Simulation summary

Q: What does AMSET, without screening, in r2SCAN with spin-orbit coupling give for rhombohedral Lu6UO12 (temperature: 900, carriers: electrons, doping: 19)?
A: The S (AMSET, ne = 10¹⁹ cm⁻³, T = 900 K) is -576 uV/K.